DFT results

With EAM (force field), we obtain for B2 TiCo a unit cell volume of 28.36 Å³ and a number of atoms in the cell of 2.

Calculations on zinc(II) bromide (ZnBr2) [I41/acd] with PET-MAD (a learned potential that was trained on r²SCAN), at its own relaxed structure and not DFT's yield a unit cell volume of 3030 Å³ and a number of atoms in the cell of 96.

Calculations on Ga7N3As3Sb [R3m] with DFT (PBE) yield a unit cell volume (hexagonal axes, 42 atoms) of 804.7 Å³ and a volume per atom of 19.16 Å³.

Calculations on InGaAl2Sb4 [R3m] with PBE+D3 yield a unit cell volume (hexagonal axes) of 744.5 Å³ and a number of formula units Z of 3.

With MACE-MPA-0 (machine-learned potential), we obtain for CaCu5-type ThIr5 a unit cell volume of 107.9 Å³ and a number of atoms in the cell of 6.

With DFT (PBEsol), we obtain for aluminium diboride (AlB2) [P6/mmm] a unit cell volume of 25.40 Å³, a number of formula units Z of 1 and a volume per atom of 8.467 Å³.

Calculations on Mg2Ni7 [C2/m] with DFT (r2SCAN) yield a unit cell volume of 218.9 Å³ and a number of atoms in the cell of 18.

With PET-OMAD-S (machine-learned potential), we obtain for MgZn2Al3 [P2/m] a unit cell volume of 97.90 Å³ and a number of formula units Z of 1.

Calculations on Ti2RuO6 [Pmn21] with r²SCANh yield a unit cell volume (Z = 2) of 187.2 Å³ and a volume per atom of 10.40 Å³.

Calculations on Sr2InSbO6 [P21/c] with DFT (r2SCAN) yield a unit cell volume of 267.8 Å³, a number of formula units Z of 2 and a volume per atom of 13.39 Å³.

With DFT (PBEsol), we obtain for Ta2NbVO10 [Cm] a unit cell volume of 369.8 Å³ and a number of formula units Z of 2.

Calculations on Co2WSi3 [P-4m2] with SOGGA yield a unit cell volume of 79.34 Å³, a number of formula units Z of 1 and a volume per atom of 13.22 Å³.

With PET-OMat-S (machine-learned potential), we obtain for Ga2Al2PSb2As [Pmm2] a unit cell volume of 208.1 Å³ and a number of atoms in the cell of 8.

Calculations on FeCoAl2 [Imma] with DFT (r2SCAN) yield a unit cell volume of 192.8 Å³, a number of atoms in the cell of 16 and a volume per atom of 12.05 Å³.

Calculations on BaSr3Mg2Sb2As2 [Cm] with vdW-DF yield a unit cell volume (20 atoms) of 688.6 Å³.

With SCAN+rVV10, we obtain for Ti6InBi [P-6m2] a unit cell volume of 144.4 Å³ and a number of atoms in the cell of 8.

Calculations on Ti6CrIr5 [Cmmm] with hybrid DFT (HSE06) yield a unit cell volume of 347.8 Å³ and a number of formula units Z of 2.

Calculations on Ti7Te [Fm-3m] with GFN1-xTB (tight binding) yield a unit cell volume (32 atoms) of 582.2 Å³.

With SCAN, we obtain for AlB2-type zirconium boride [P6/mmm] a unit cell volume of 30.71 Å³, a number of atoms in the cell of 3 and a volume per atom of 10.24 Å³.

Calculations on rubidium dibromoiodate (RbIBr2) [P63/mmc] with DFT (LDA) yield a unit cell volume (Z = 2) of 390.8 Å³.

With r²SCAN+rVV10, we obtain for Hf2PNSe [Pnma] a unit cell volume of 359.2 Å³ and a number of atoms in the cell of 20.

Calculations on delafossite CuAlO2 [R-3m] with DFT (LDA) yield a unit cell volume (hexagonal axes, Z = 3) of 116.3 Å³ and a volume per atom of 9.696 Å³.

Calculations on Cs4PdPtH4 [Cmmm] with DFT (r2SCAN) yield a unit cell volume (20 atoms) of 533.6 Å³ and a volume per atom of 26.68 Å³.

With DFT (PBEsol), we obtain for Ga2SbBi [R3m] a unit cell volume (hexagonal axes, 12 atoms) of 361.0 Å³ and a volume per atom of 30.09 Å³.